Calculated properties

HSE06 run on Hf2ON2 (P1) finished: calculated lowest direct bandgap = 3.17 eV, calculated E_gap with SO coupling = 3.05 eV, calculated minimum direct band gap with spin-orbit coupling = 3.17 eV
r²SCAN+rVV10 with HSE06 band edges run on Ibam Ba2ZnSb2(010) on R-3m Ca2PI(0001) finished: valence band offset ΔEv (positive if lower in Ca2PI) = 2.04 eV, conduction band offset ΔEc (positive if lower in Ca2PI) = 0.33 eV
r2SCAN run on Ag2RhF5 (Cmcm) finished: energy above the ground-state hull = 61 meV per atom, E_coh = 3.41 eV atom⁻¹, calculated density = 5.38 g/cm^3
r²SCAN+rVV10 run on orthorhombic Sr4BiNTe (Cmcm, no. 63) finished: energy above the ground-state hull = 32 meV per atom, E_coh = 3.86 eV atom⁻¹, calculated density = 5.29 g/cm^3, formation energy with SOC = -1.332 eV atom⁻¹
r2SCAN run on NbSi2 on a ZnTe(001) substrate finished: interface energy per unit area = 1.37 J m⁻²
r²SCAN+rVV10 shifted to the HSE06 gap run on HoPSe2S2 (P-1) finished: 589 nm refractive index for polarization 29° off the c-axis = 2.47, n (λ = 589 nm, E at 31° to b) = 2.60, 589 nm refractive index along an indicatrix axis inclined at 12° to a = 2.68
r2SCAN run on tetragonal NbV5Sn2 (P-4m2, no. 115) finished: number of 4d electrons per niobium atom in filled states = 4.5, band center ε_4d − EF of occupied Nb states = -1.99 eV, number of 3d electrons per vanadium atom in filled states = 3.9, band center ε_3d − EF of occupied V states = -1.43 eV, number of 5s electrons per tin atom in filled states = 1.3, band center ε_5s − EF of occupied Sn states = -8.50 eV
r²SCAN with spin–orbit coupling run on SnNSe (P21/c) finished: spin-orbit-induced spin splitting in the valence band = 0.00 meV, spin-splitting parameter α of the valence band = 0.00 eV Å, spin splitting of the conduction band = 0.00 meV, linear spin-splitting coefficient of the conduction band = 0.00 eV Å
r2SCAN run on tetragonal ZrMn2Ge2 (I4/mmm, no. 139) finished: average Zr Bader charge = 1.55 e, average Mn Bader charge = 0.28 e, average Ge Bader charge = -1.05 e
r²SCAN with spin–orbit coupling run on monoclinic Ca5(BO3)3F (Cm, no. 8), electron carriers finished: (S²σ/τ)_max at T = 300 K = 3.2 ×10¹⁰ W/(m K² s), (S²σ/τ)_max at T = 600 K = 8.5 ×10¹⁰ W/(m K² s), (S²σ/τ)_max at T = 900 K = 14 ×10¹⁰ W/(m K² s)
PBEsol run on orthorhombic SrMgGe(100) surface (Pnma, no. 62), slab thickness = 3.9 Å finished: surface formation energy = 0.91 J m⁻²
r2SCAN run on beta-osmium tetraphosphide finished: B/G ratio = 1.38, longitudinal wave velocity = 7.16 km/s, transverse elastic wave velocity vt = 4.35 km/s, Debye sound velocity vD = 4.81 km/s, characteristic Debye temperature Θ = 572 K, minimum lattice thermal conductivity = 1.4 W m-1 K-1
r²SCAN+rVV10 run on orthorhombic Ga4BiAs3 (Amm2, no. 38), evaluated at temperature T = 300 K finished: size of cubic forces relative to harmonic forces in per cent for classical thermal motion = 17, four-phonon percentage of the total scattering rate of heat-carrying phonons = 13, percentage contribution of tunneling to thermal conductivity = 1
r2SCAN run on trigonal zinc sulfide (P3m1, no. 156), (11-20) biaxial strain, ε∥ = -2.4%, ε⊥ = 0 finished: mean NN distance = 2.291 Å, shortest bond length from S to its first coordination sphere = 2.287 Å, maximum first-shell bond length around sulfur = 2.302 Å
r2SCAN run on Zn6Ga5 (C2/m) finished: reflectance at 450 nm = 86 %, reflectance at 550 nm = 86 %, reflectance at 633 nm = 85 %, reflectance at 650 nm = 85 %
PBEsol run on tetragonal CaMgZn (I4mm, no. 107) finished: E_form = -0.13 eV atom⁻¹
r2SCAN run on chalcopyrite copper indium sulfide finished: (s11 + s12) at T = 0 K = 13.8 1/TPa, S13 at 0 K = -9.06 1/TPa, S33 at 0 K = 22.5 1/TPa
r²SCAN+rVV10 run on Pnna SnWO4(100) on I-42m Zr3GeO8(101) finished: interface separation energy = 1.25 J m⁻², shortest nearest-neighbor distance across the interface = 2.07 Å, interfacial dipole = 1.09 eV
a dielectric-dependent hybrid with spin–orbit coupling run on La0.5Y0.5ScO3/LaScO3 heterojunction, strained to KTaO3 (001) finished: valence band offset ΔEv (positive if lower in LaScO3) = -0.030 eV, calculated Eg(La0.5Y0.5ScO3) = 6.321 eV, calculated Eg(LaScO3) = 6.200 eV
r2SCAN run on trigonal CoMnS2 (P3m1, no. 156) finished: calculated energy gap = 1.03 eV
r²SCAN+rVV10 with HSE06 band edges run on K3Al2As3 (P21/m), As vacancy, site 2e at 0.67 0.25 0.26, in the growth that favours it most finished: formation energy (charge +3, Fermi level at VBM) = 0.09 eV, formation energy (charge +1, Fermi level at VBM) = -0.14 eV, formation energy (charge 0, Fermi level at VBM) = 1.39 eV, formation energy (charge -1, Fermi level at VBM) = 3.04 eV, formation energy (charge -2, Fermi level at VBM) = 5.13 eV, formation energy (charge -3, Fermi level at VBM) = 7.49 eV
r²SCAN+rVV10 run on Mg2HgSe3 (Cc) finished: calculated minimum direct band gap with spin-orbit coupling = 1.63 eV
PET-OMAD-S (machine-learned potential) run on tetragonal Hg3SnSeTe3 (P4/mmm, no. 123) finished: B0 = 54 GPa
r2SCAN run on orthorhombic zirconium(IV) nitride (Pnma, no. 62) finished: BTE-calculated LTC along the a axis at 300 K using r2SCAN = 3.04 W m-1 K-1, κL along b at 300 K (r2SCAN, phonon BTE) = 8.06 W m-1 K-1, c-axis lattice thermal conductivity at 300 K from the Boltzmann transport equation with r2SCAN = 3.66 W m-1 K-1, cutoff MFP giving half of the total lattice thermal conductivity at 300 K by the BTE with the r2SCAN meta-GGA = 10.6 nm, average lattice thermal conductivity κL at 300 K without isotope scattering (Boltzmann transport equation, r2SCAN) = 5.00 W m-1 K-1, four-phonon scattering fraction for heat-carrying modes at 300 K from the Boltzmann transport equation with r2SCAN = 7.6 %